Computed values

r2SCAN, for the best-conducting or the mean polarisation predicts that PdMg₄Ca [Cmcm, #63] has an energy of the first plasmon for the polarisation of highest conductivity or averaged over polarisations of 10.49 eV.
PET-OMAD-S (machine-learned potential) gives AuCu3-type Pt₃Y a bulk elastic modulus of 178 GPa.
r2SCAN predicts that Pa2Mo2O11 [Pmm2] has a crystal density of 3.86 g/cm³, an energy relative to competing phases of 80 meV atom⁻¹ and an atomisation energy per atom of 6.46 eV atom⁻¹.
r2SCAN+rVV10 gives K2PtBr6 [I4/m] a magnetic moment of 0.00 Bohr magnetons per atom.
GW (G0W0 from PBE) predicts that rhombohedral KNbO3 [R3m] (-1.5% biaxial strain in the (0001) plane) has a calculated energy gap of 3.31 eV.
G0W0 from r2SCAN gives TiCuCsSe₃ [Cmc2₁, #36] (start: r²SCAN) a lowest direct r2SCAN+G0W0 bandgap of 1.03 eV and an energy difference between the lowest direct and fundamental quasiparticle gaps (G₀W₀, r²SCAN starting point) of 0.05 eV.
r2SCAN predicts that GaIr₄Fe₃ [P3̄m1, #164] (remark: the magnetic order is undecided) has a maximum local magnetic moment of 3.39 Bohr magnetons, a saturation magnetic polarisation J_s of 0.18 T, an abs(P(E_F)) of 11 % and a lowest energy among non-FM spin configurations, referenced to FM of -118 meV per magnetic atom.
r2SCAN+rVV10 predicts that IrSbSe [Pmn2₁, #31] has an energy relative to competing phases of 27 meV atom⁻¹.
r2SCAN+rVV10 predicts that ZnBa₂P₂ [Ibam, #72] has a crystal density of 4.73 g/cm³, an energy relative to competing phases of -46 meV atom⁻¹ and an atomisation energy per atom of 3.76 eV atom⁻¹.
PET-OMat-S (machine-learned potential) gives AlMg [Fd3̄m, #227] a lowest optical phonon frequency at Γ (imaginary shown as negative) of 157.6 cm^-1.
PET-OMat-S (machine-learned potential) predicts that AlCu₂Ni [F4̄3m, #216] (remark: without LO-TO splitting) has a highest optical phonon frequency at Γ of 303 cm^-1.
PBEsol predicts that GaBAs₂ [R3m, #160] has an elastic tensor component C33 of 227.4 GPa, an elastic tensor component C44 of 58.53 GPa, a VRH Poisson's ratio of 0.217, an empirically predicted hardness H_V of 9.774 GPa, a longitudinal acoustic velocity (polycrystalline average) of 5.801 km s⁻¹ and a transverse acoustic velocity v_T in polycrystalline form of 3.488 km s⁻¹.
r2SCAN predicts that CoBa₂O₃ [P4/nmm, #129] has a ΔH_f of -2.22 eV atom⁻¹.
r2SCAN gives RhPS [P2₁3, #198] an average electron effective mass of 1.51 m_0.
PBEsol, with HSE06's band energies predicts that ε-gallium(II) selenide (carriers: electrons) has an acoustic-phonon resistivity share ρ_ac/ρ for electrons (nearest 5%) of 15 % and a DOS effective mass m*_d of electrons with HSE06 band energies of 0.23 m_0.
PBE gives HfWC2 [R-3m] a bulk elastic modulus of 302 GPa.
r2SCAN+rVV10 gives Li₂NaPH₂ [Pmc2₁, #26] a V/N of 12.9 Å³ per atom.
r2SCAN gives CsGaO2 [Cm] (remark: without LO-TO splitting) a highest optical phonon frequency at Γ of 844 cm^-1.
r2SCAN gives Zr4GeP3 [Pm-3m] a crystal density of 5.80 g/cm³, an energy relative to competing phases of 37 meV atom⁻¹, an atomisation energy per atom of 5.95 eV atom⁻¹ and a density of states at the Fermi level of 0.43 per eV per atom.
Measurements on BP (F-43m) at ambient pressure find a thermal conductivity of 490 W/(m K). PET-MAD-S 1.6 (machine-learned potential) gives zinc-blende boron phosphide [F4̄3m, #216] (at a pressure of 8 GPa) an average κ_L at 300 K of 566.2 W/mK and an isotropic average of the lattice thermal conductivity tensor at 300 K in the absence of isotopic disorder of 632.4 W/mK.
MACE-MPA-0 (machine-learned potential) gives CaCS3 [R-3c] (remark: doubtful: it relaxed to a cell whose proportions differ from the given one's by over 8%) a ΔH_f of -0.60 eV atom⁻¹.
LDA predicts that TiSiC₂ [P4̄m2, #115] has a lowest optical phonon frequency at Γ (imaginary shown as negative) of 137.8 cm^-1.
r2SCAN gives thallium tetracyanoborate [I4̄m2, #119] a calculated energy gap of 5.64 eV.
PBE predicts that VMnLiF₆ [P4₂nm, #102] has a magnetic moment of 0.33 Bohr magnetons per atom.
PBEsol gives ZnMgSSe [P3m1, #156] a cell length a of 3.968 Å, a c-axis lattice parameter of 6.572 Å, a crystal density of 3.719 g/cm³, an avg. NN distance r_NN of 2.417 Å, a minimum distance from Se to its nearest neighbors of 2.435 Å and a maximum first-shell Se–neighbour separation r_max of 2.501 Å.
r2SCAN gives Os₂W₈C₇ [R3̄m, #166] a crystal density of 16.90 g/cm³, an atomisation energy per atom of 7.91 eV atom⁻¹ and a density of states at the Fermi level of 0.298 per eV per atom.
HSE06 with charge correction, with the valence edge from PBE+U shifted to HSE06 gives the (Ba, O) defect pair in the Al₁Ga₁₈In₁₇N₃₆ layer (d = 8 nm) a defect level position above E_v of 0.6762 eV.
r2SCAN predicts that LaTiTaO6 [Cc] has a magnetic moment of 0.00 Bohr magnetons per atom.
r2SCAN+rVV10 gives Tl3AsTe3 [P213] a V/N of 33.4 Å³ per atom.
r2SCAN gives CdTi₃C₂ MAX phase a bulk elastic modulus of 148 GPa.
VASP (PBEsol) predicts that WS₂ grown in a hydrogen ambient (10^−3.5 bar, 1100 °C, anion share 0.85) with Nb at a doping level of 10^20.55 cm⁻³ and given a post-growth anneal at 425 °C (remark: hydrogen from H2 or its compound with the anion, whichever gives it the lower chemical potential) has a common logarithm of the number of holes per cubic centimeter of 20.55, an acceptor energy level of 0.110 eV and a chemical potential excess over saturation of -0.315 eV.
PBEsol predicts that Pb2SSe [P3m1] has a crystal density of 6.559 g/cm³, an avg. NN distance r_NN of 2.909 Å, a cell length a of 5.037 Å, a c-axis lattice parameter of 6.053 Å and an average of the 4 shortest interatomic distances from the Pb site of 2.921 Å.